Simulation summary

V3Ta2Si in P63/mmc, #194, start: r²SCAN by G0W0 from r2SCAN -> lifetime of electrons at 2 eV by G0W0 7.6 fs, inelastic mean free path of electrons at 2 eV by G0W0 1.7 nm, lifetime of holes at 2 eV by G0W0 3.0 fs, inelastic mean free path of holes at 2 eV by G0W0 0.6 nm, inelastic mean free path of electrons at 5 eV by G0W0 0.4 nm
Ti5Se4 in I4/m, #87 by G0W0 from r2SCAN -> lifetime of electrons at 2 eV by G0W0 3.9 fs, inelastic mean free path of electrons at 2 eV by G0W0 0.4 nm, inelastic mean free path of electrons at 5 eV by G0W0 0.4 nm, lifetime of holes at 2 eV by G0W0 4.0 fs, inelastic mean free path of holes at 2 eV by G0W0 0.8 nm
InLu2C in P63/mmc, #194 by G0W0 from r2SCAN -> lifetime of electrons at 2 eV by G0W0 6.7 fs, inelastic mean free path of electrons at 2 eV by G0W0 4.4 nm, inelastic mean free path of electrons at 5 eV by G0W0 0.9 nm, lifetime of holes at 2 eV by G0W0 4.2 fs, inelastic mean free path of holes at 2 eV by G0W0 1.4 nm
Zn3Ni4Ti in Pmma, #51 by G0W0 from r2SCAN -> lifetime of electrons at 2 eV by G0W0 4.9 fs, inelastic mean free path of electrons at 2 eV by G0W0 1.4 nm, inelastic mean free path of electrons at 5 eV by G0W0 1.1 nm, lifetime of holes at 2 eV by G0W0 4.3 fs, inelastic mean free path of holes at 2 eV by G0W0 0.4 nm
Zn3Ag in Pm-3m, #221 by G0W0 from r2SCAN -> lifetime of electrons at 2 eV by G0W0 12.8 fs, inelastic mean free path of electrons at 2 eV by G0W0 20.5 nm, inelastic mean free path of electrons at 5 eV by G0W0 4.8 nm, lifetime of holes at 2 eV by G0W0 13.3 fs, inelastic mean free path of holes at 2 eV by G0W0 16.9 nm
Al8Ni4Mg in I4/mmm, #139 by G0W0 from r2SCAN -> lifetime of electrons at 2 eV by G0W0 13.4 fs, inelastic mean free path of electrons at 2 eV by G0W0 7.9 nm, inelastic mean free path of electrons at 5 eV by G0W0 2.2 nm, lifetime of holes at 2 eV by G0W0 7.8 fs, inelastic mean free path of holes at 2 eV by G0W0 1.4 nm
platinum digermanide in Pnnm, #58 by G0W0 from r2SCAN -> lifetime of electrons at 2 eV by G0W0 10.6 fs, inelastic mean free path of electrons at 2 eV by G0W0 8.5 nm, inelastic mean free path of electrons at 5 eV by G0W0 2.6 nm, lifetime of holes at 2 eV by G0W0 6.0 fs, inelastic mean free path of holes at 2 eV by G0W0 2.9 nm